Computed values

At the r2SCAN+rVV10 with HSE06 band edges level, the PbS(100) [Fm-3m]/ZnS(110) [F-43m] heterojunction shows a valence offset (film less substrate) of 1.69 eV.

At the hybrid DFT (HSE06) level, ordered Mg0.5Cd0.5S in P-4m2, no. 115 shows a theoretical least direct gap of 3.01 eV and a theoretical band gap with spin-orbit coupling of 2.99 eV.

At the DFT (r2SCAN) level, Cu_Ir in CaIr2Al9 in P6/mmm, no. 191 (x_Cu = 25%) shows a lattice constant a of 8.066 Å, a lattice constant c of 3.941 Å, a mean distance from the doped site to its 9 nearest neighbours of 2.518 Å and a change in volume per atom of -1.124 %.

At the MEAM (force field) level, FeCo15Ni4 in P4/mmm, no. 123 (remark: without LO-TO splitting) shows a highest zone-center phonon of 288 cm⁻¹.

At the hybrid DFT (HSE06) level, O_C-O_C in 4H-SiC (remark: O_C–O_C(+4) may not be converged) shows a metastable transition level above valence band (+4/+3) of 1.13 eV and a metastable transition level below conduction band (+4/+3) of 2.01 eV.

At the hybrid DFT (HSE06) level, LiVF3 in R3c, no. 161 shows a theoretical least direct gap of 3.77 eV.

According to DFT (r2SCAN), the (001) Sc5HfN4 surface in C2/m, no. 12 (outermost layer a half-occupied layer of Sc, subsurface Sc and N) has a surface energy of 1.80 J/m².

According to hybrid DFT (HSE06), TaNi2Al5 in I4/mmm, no. 139 has a lowest optical phonon at the zone centre (negative if imaginary) of 128.8 cm⁻¹.

At the DFT (r2SCAN) level, CaMo6Se8 in R-3, no. 148 shows an interband ε2 (3 eV) of 13 and an interband ε2 (5 eV) of 13.

According to DFT (r2SCAN), GdNiBi in F-43m has a volume of 22.8 Å³ per atom.

According to r2SCAN+rVV10, Ba2MgS3 in Pnma, no. 62 (remark: without LO-TO splitting) has a highest zone-center phonon of 368 cm⁻¹.

At the r2SCAN+rVV10 level, La4Mn2As5 in P-3m1, no. 164 shows a states at the Fermi level per eV per atom of its element (La 5d) of 0.40, a states at the Fermi level per eV per atom of its element (La 4f) of 0.050, a states at the Fermi level per eV per atom of its element (Mn 3d) of 0.48, a states at the Fermi level per eV per atom of its element (As 4s) of 0.001 and a states at the Fermi level per eV per atom of its element (As 4p) of 0.054.

According to DFT (r2SCAN), Ni0.67Zr0.33 amorphous alloy (remark: a learned potential made the glass; some cells are partly ordered; this method failed its lab check) has a total thermal conductivity (600 K) of 9.56 W/(m K).

At the r2SCAN+rVV10 level, K4AuBr2Cl in P2/m shows a nearest neighbours (K–Cl) of 3.18 Å, a nearest neighbours (K–Br) of 3.22 Å and a nearest neighbours (K–Au) of 3.25 Å.

At the HSE06 + SOC level, an AlAsSb (Sb fraction 0.9375)/InGaSb (In fraction 0.125) heterostructure on GaSb(001) shows an electron barrier from the first layer into the second of -0.522 eV, a hole barrier from the first layer into the second of -0.527 eV, a theoretical first layer's gap of 1.502 eV and a theoretical second layer's gap of 0.453 eV.

According to DFT-PBE, full-Heusler Ru2TiSi has a volume of 13.5 Å³ per atom.